crystal, space group, case, theory, remark, result
orthorhombic Sr3ZnGa, Cmcm, -, r²SCAN+rVV10, -, "ω_p,mid/ω_p,max (principal values) 0.88; flat-surface solar absorptance 36 %; T_vis (daylight, 10 nm thick film) 43 %; localised surface plasmon Q factor (−ε_1/ε_2) for 633 nm light 0.77; reflectance R at λ = 633 nm 64 %; polarization-dependent reflectance difference (633 nm) 4 points"
monoclinic Na3YSc2Se6, C2/m, -, r²SCAN shifted to the HSE06 gap, -, calculated absorption onset energy minus bandgap 0.74 eV; optical absorption edge at 10 μm⁻¹ (direct transitions only) 3.23 eV; α_dir(589 nm) 0.00 per μm; ideal PCE at 0.5 μm absorber thickness (direct transitions only) 2.5 %
monoclinic CaHf2Ni9, C2/m, "Pt atom occupying a Ni lattice site (site 2 of 3), 1/27 substitution", r²SCAN+rVV10, doubtful, net spin magnetic moment per cell 3.946 Bohr magnetons
hexagonal TiTa3B8, P6/mmm, -, r2SCAN, -, interband ε_2 at 3 eV 8.4; interband ε_2 at 5 eV 9.1
monoclinic Ba19In9N9, C2/m, -, r²SCAN+rVV10, -, ρλ along the worst axis 540 ×10⁻¹⁶ Ω m²
monoclinic B2N2Se, P2, -, r2SCAN, -, ΔE_f -1.08 eV per atom
BiMnSe2I, C2/m, -, HSE06, -, calculated min. direct gap 2.18 eV; calculated band gap including spin-orbit coupling 1.58 eV
NiRh2B2, C2/c, -, r2SCAN, -, nickel electric field gradient (V_zz) -1.76 ×10²¹ V/m²; quadrupole asymmetry parameter for nickel 0.51; absolute value of the nuclear quadrupole coupling constant of nickel 6.90 MHz; max. NQR freq. (Ni) 3.60 MHz; rhodium electric field gradient (V_zz) 1.30 ×10²¹ V/m²; quadrupole asymmetry parameter for rhodium 0.74